First-principles data

Q: What does DFT (r2SCAN) give for PtCu2Zn4 (space group No. 139)?
A: The density of states at the Fermi level is 0.25 per eV per atom.

Task: estimate the DFT (r2SCAN) result for YbPd(CO3)2 (space group P-1).
Answer: density of states at the Fermi level 0.50 per eV per atom

Task: estimate the DFT (r2SCAN) result for DyAl (space group No. 57).
Answer: density of states at the Fermi level 0.54 per eV per atom

Task: estimate the DFT (r2SCAN) result for Np2N3 (space group No. 206).
Answer: density of states at the Fermi level 0.31 per eV per atom

Q: What does DFT (r2SCAN) give for TmMnGe (space group No. 62)?
A: The density of states at the Fermi level is 0.56 per eV per atom.

Q: What does DFT (r2SCAN) give for ScV2Ga4 (space group No. 139)?
A: The density of states at the Fermi level is 0.42 per eV per atom.

Task: estimate the DFT (r2SCAN) result for Au5Ge2Sb2 (space group No. 12).
Answer: density of states at the Fermi level 0.42 per eV per atom

Task: estimate the DFT (r2SCAN) result for V2MoRu (space group No. 123).
Answer: density of states at the Fermi level 0.37 per eV per atom

Task: estimate the DFT (r2SCAN) result for Mg3In4Sn (space group No. 12).
Answer: density of states at the Fermi level 0.39 per eV per atom

Q: What does r²SCAN+rVV10 give for K4MnSc3Te8 (space group No. 166)?
A: The density of states at the Fermi level is 0.20 per eV per atom.

Task: estimate the r²SCAN+rVV10 result for BaPtBiSb (space group No. 63).
Answer: density of states at the Fermi level 0.35 per eV per atom

Task: estimate the DFT (r2SCAN) result for Ni4PdPt (space group No. 47).
Answer: density of states at the Fermi level 1.13 per eV per atom

Task: estimate the DFT (r2SCAN) result for Fe2Ru2Ir5 (space group No. 12).
Answer: density of states at the Fermi level 0.75 per eV per atom

Task: estimate the DFT (r2SCAN) result for Sc5CoCu4 (space group No. 123).
Answer: density of states at the Fermi level 0.62 per eV per atom

Q: What does r²SCAN+rVV10 give for BaGeP (space group P21/m)?
A: The density of states at the Fermi level is 0.40 per eV per atom.

Q: What does DFT (r2SCAN) give for Pt7SnGe2 (space group I4/mmm)?
A: The density of states at the Fermi level is 0.33 per eV per atom.

Task: estimate the DFT (r2SCAN) result for Ni2Ta9S6 (space group P-62m).
Answer: density of states at the Fermi level 0.33 per eV per atom

Q: What does DFT (r2SCAN) give for Ni14GeAs (space group No. 123)?
A: The density of states at the Fermi level is 1.00 per eV per atom.

Task: estimate the DFT (r2SCAN) result for TiNb2 (space group No. 12).
Answer: density of states at the Fermi level 1.24 per eV per atom

Q: What does DFT (r2SCAN) give for V3Rh2Ir (space group Cmmm)?
A: The density of states at the Fermi level is 0.85 per eV per atom.

Q: What does DFT (r2SCAN) give for La3Ag4P4O2 (space group No. 139)?
A: The density of states at the Fermi level is 0.20 per eV per atom.

Q: What does DFT (r2SCAN) give for Gd2ReC2 (space group No. 62)?
A: The density of states at the Fermi level is 0.19 per eV per atom.

Task: estimate the DFT (r2SCAN) result for TiIrAu (space group Cmcm).
Answer: density of states at the Fermi level 0.37 per eV per atom

Task: estimate the DFT (r2SCAN) result for ZrTi4Ni2 (space group No. 65).
Answer: density of states at the Fermi level 1.11 per eV per atom